Computed values

LiPrSb (Pnma), (102) surface
functional: r2SCAN
γ_surf: 0.72 J/m2

Te2SeO7 (Pmn21), (110) surface
functional: r2SCAN+rVV10
γ_surf: 0.45 J/m2

CdMg2O3(10-12) slab (P-3m1, no. 164)
functional: r2SCAN
γ_surf: 0.88 J/m2

hcp Hf (P63/mmc), (10-10) surface
functional: r2SCAN
γ_surf: 2.07 J/m2